formula; space group; method; result
cubic Li2MgSn; Fm-3m, #225; r²SCAN; volume of the unit cell (16 atoms) 293.4 Å³
FrLiHgTeSe; C2221; GGA-PBEsol; "conventional cell volume 617.7 Å³; number of atoms in the cell 20"
tetragonal Er2Yb2Mg3; I4/mmm, #139; GGA-PBE; "unit cell volume 401.8 Å³; number of formula units Z 2"
tetragonal TiIr; -; SevenNet-l3i5 (machine-learned potential); "unit cell volume (Z = 1) 30.30 Å³; volume per atom 15.15 Å³"
tetragonal LiSr2NSe; P4/mmm, #123; r²SCAN; "cell volume V 108.8 Å³; number of formula units Z 1"
Hf2CTe; P63/mmc; GGA-PBEsol; "unit-cell volume 136.3 Å³; number of formula units Z 2"
BeAg2TiS4; I-42m; r2SCAN+D3(BJ); "volume of the unit cell 317.7 Å³; number of formula units Z 2"
wurtzite CdSe; -; r2SCAN+D4; "conventional cell volume 114.4 Å³; number of atoms in the cell 4"
cubic NaAu2; Fd-3m, #227; r²SCAN; "cell volume V (24 atoms) 483.1 Å³; volume per atom 20.13 Å³"
cubic HfZrNi4; F-43m, #216; GGA-PBEsol; "volume of the conventional unit cell 321.9 Å³; number of formula units Z 4"
FeCoB2; Pmc21; GGA-PBEsol; unit cell volume (8 atoms) 60.99 Å³
tetragonal Cd3MoN4; I-42m, #121; r²SCAN; "unit cell volume 242.9 Å³; number of formula units Z 2"